tetragonal Ga₂MoO₆ in P4₂/mnm, No. 136 by r2SCAN meta-GGA -> αe 1.97, polaron binding energy for electrons 141 meV, electron polaron effective mass 1.1 m_e, hole–LO-phonon Fröhlich coupling αh 2.86, Eb (hole polaron) 211 meV, m_pol (holes) 3.2 m_e
cubic La₃AcH₈ in Pm3̄m, No. 221 by r2SCAN meta-GGA -> R at λ = 450 nm 15 %, R at λ = 550 nm 38 %, R at λ = 633 nm 37 %, R at λ = 650 nm 35 %